DFT results

r2SCAN+rVV10 gives C2H9AsN4O4S (P-1, triclinic) an E_f of -0.60 eV atom⁻¹.
LDA predicts that Ag3Cu2NiSn2 (R3m, rhombohedral) (at 12 GPa) has a volume of 14.3 Å3/atom.